Calculated properties

magnesium tantalate (space group Pbcn)
functional: r²SCAN
abs(CQ) for Ta: 1193 MHz
highest zero-field quadrupole resonance frequency of the Ta nuclei: 249 MHz

CaRu2Ga3 (space group Cmcm)
functional: r²SCAN
abs(CQ) for Ru: 114 MHz
highest zero-field quadrupole resonance frequency of the Ru nuclei: 34.1 MHz

SrNiS2 (space group P4/nmm)
functional: r²SCAN
abs(CQ) for Ni: 15.0 MHz
highest zero-field quadrupole resonance frequency of the Ni nuclei: 7.51 MHz

Mn2VF8 (space group I-42m)
functional: r2SCAN+U
abs(CQ) for V: 20.8 MHz
highest zero-field quadrupole resonance frequency of the V nuclei: 4.46 MHz

MnCuAl (space group P4/nmm)
functional: r²SCAN
abs(CQ) for Cu: 1.83 MHz
highest zero-field quadrupole resonance frequency of the Cu nuclei: 0.914 MHz
electric field gradient Vzz at Al: -0.35 ×10²¹ V/m²
ηQ(Al): 0.00
abs(CQ) for Al: 1.25 MHz
highest zero-field quadrupole resonance frequency of the Al nuclei: 0.374 MHz

Sc2TaCo9 (space group R-3m)
functional: r²SCAN
abs(CQ) for Ta: 1777 MHz
highest zero-field quadrupole resonance frequency of the Ta nuclei: 381 MHz

Ti2MoGa3 (space group Cmmm)
functional: r²SCAN
abs(CQ) for Mo: 3.48 MHz
highest zero-field quadrupole resonance frequency of the Mo nuclei: 1.02 MHz

Y2FeCo3 (space group P63/mmc)
functional: r²SCAN
abs(CQ) for Co: 7.76 MHz
highest zero-field quadrupole resonance frequency of the Co nuclei: 1.50 MHz

La2NiRh3Si4 (space group P-4m2)
functional: r²SCAN
abs(CQ) for Ni: 9.13 MHz
highest zero-field quadrupole resonance frequency of the Ni nuclei: 4.56 MHz

InNb(PO4)2 (space group C2/m)
functional: r²SCAN
abs(CQ) for Nb: 24.6 MHz
highest zero-field quadrupole resonance frequency of the Nb nuclei: 3.86 MHz
electric field gradient Vzz at P: -5.36 ×10²¹ V/m²
ηQ(P): 0.17

CuZrS3 (space group P21/m)
functional: r²SCAN
abs(CQ) for Zr: 18.0 MHz
highest zero-field quadrupole resonance frequency of the Zr nuclei: 5.30 MHz

HfZr2Ir2CuAl3 (space group Amm2)
functional: r²SCAN
abs(CQ) for Zr: 33.9 MHz
highest zero-field quadrupole resonance frequency of the Zr nuclei: 10.1 MHz
electric field gradient Vzz at Cu: 3.74 ×10²¹ V/m²
ηQ(Cu): 0.05
abs(CQ) for Cu: 19.9 MHz
highest zero-field quadrupole resonance frequency of the Cu nuclei: 9.95 MHz

Na3Eu3AlP4 (space group P63mc)
functional: r²SCAN
abs(CQ) for Eu: 162 MHz
highest zero-field quadrupole resonance frequency of the Eu nuclei: 45.1 MHz
electric field gradient Vzz at Al: 0.98 ×10²¹ V/m²
ηQ(Al): 0.00
abs(CQ) for Al: 3.47 MHz
highest zero-field quadrupole resonance frequency of the Al nuclei: 1.04 MHz

Ca2ScHfBi4 (space group P2/m)
functional: r2SCAN+rVV10
abs(CQ) for Hf: 308 MHz
highest zero-field quadrupole resonance frequency of the Hf nuclei: 60.9 MHz

SrCa2Mg (space group P4/mmm)
functional: r²SCAN
abs(CQ) for Ca: 0.045 MHz
highest zero-field quadrupole resonance frequency of the Ca nuclei: 0.010 MHz
electric field gradient Vzz at Mg: 0.19 ×10²¹ V/m²
ηQ(Mg): 0.00
abs(CQ) for Mg: 0.914 MHz
highest zero-field quadrupole resonance frequency of the Mg nuclei: 0.274 MHz

BaCuPuSe3 (space group Cmcm)
functional: r2SCAN+rVV10
abs(CQ) for Cu: 6.84 MHz
highest zero-field quadrupole resonance frequency of the Cu nuclei: 3.59 MHz